DFT results

PbCu12Cd6Ge5Te24 (C2) by HSEsol → conventional cell volume (96 atoms) 2711 Å³
Y2Ir6B (Fm-3m) by r²SCAN+SOC → conventional cell volume (36 atoms) 552.0 Å³, volume per atom 15.33 Å³
CuCoMnF6 (C2/c) by r²SCAN+U → conventional cell volume (36 atoms) 424.1 Å³, volume per atom 11.78 Å³
ScTa2C3 (P-3m1) by DFT (r2SCAN) → conventional cell volume (6 atoms) 68.88 Å³